Crystal, Theory, Remark, log10 of the doping limit in cm⁻³
"ZnTe, doped with 10^17.9 cm⁻³ As, grown at 950 °C with anion share 0.25", our DFT code (r²SCAN), "in holes, at the solubility limit", 20.41
"silicon-doped AlSb with a dopant concentration of 10^18.5 cm⁻³, grown at 525 °C and anion share 0.2", VASP (PBEsol), "in holes, at the solubility limit", 18.90
"niobium-doped WS2 with a dopant concentration of 10^19.5 cm⁻³, grown at 700 °C and anion share 0.7", VASP (PBEsol with hybrid band edges), "in holes, at the solubility limit", 19.49
"zinc-doped GaSb with a dopant concentration of 10^18.6 cm⁻³, annealed at 400 °C after growth at 400 °C, an anion share of 1 and a hydrogen partial pressure of 10^−1 bar", VASP (PBEsol with hybrid band edges), "in holes, at the solubility limit", 20.21
"beryllium-doped GaAs with a dopant concentration of 10^19.12 cm⁻³, grown at 1000 °C and anion share 0.38", HSE (33% exact exchange) defect and phase energies in mass action, "in holes, at the solubility limit", 20.03
"germanium-doped GaSb with a dopant concentration of 10^19.7 cm⁻³, annealed at 375 °C after growth at 550 °C, an anion share of 0.22 and a hydrogen partial pressure of 10^−2.5 bar", our DFT code (r²SCAN), "in holes, at the solubility limit", 20.50
Ga-doped Si with a doping level of 10^19 cm⁻³ and a growth temperature of 1000 °C, VASP (PBEsol with hybrid band edges), "in holes, at the solubility limit", 19.69
"GaAs:Zn (40% AlAs, [Zn] = 10^19 cm⁻³, growth temperature 650 °C, anion share 0.3)", VASP (PBEsol with hybrid band edges), "in holes, at the solubility limit", 18.33
Ga-doped Ge with a doping level of 10^20.08 cm⁻³ and a growth temperature of 800 °C, VASP (PBEsol), "in holes, at the solubility limit", 20.90
"niobium-doped MoS2 with a dopant concentration of 10^18.3 cm⁻³, grown at 480 °C and anion share 0", our DFT code (r²SCAN), "in holes, at the solubility limit", 18.90
"thallium-doped SnS with a dopant concentration of 10^19.25 cm⁻³, grown at 250 °C and anion share 1", our DFT code (r²SCAN), "in holes, at the solubility limit", 19.77
"zinc-doped Cu2O with a dopant concentration of 10^19.6 cm⁻³, grown at 550 °C and anion share 1", VASP (PBEsol), "in holes, at the solubility limit", 19.87
"sodium-doped SnSe with a dopant concentration of 10^16.3 cm⁻³, grown at 550 °C and anion share 1", our DFT code (r²SCAN), "in holes, at the solubility limit", 20.47
Be-doped cubic BN (10^18.7 cm⁻³) grown at 1700 °C with an anion share of 1, our DFT code (r²SCAN), "in holes, at the solubility limit", 19.56
"GaSb:Zn (20% GaAs, [Zn] = 10^19 cm⁻³, growth temperature 650 °C, anion share 0.3)", VASP (PBEsol with hybrid band edges), "in holes, at the solubility limit", 20.06
"GaSe:P (50% InSe, [P] = 10^17.55 cm⁻³, growth temperature 650 °C, anion share 1)", our DFT code (r²SCAN), "in holes, at the solubility limit", 16.74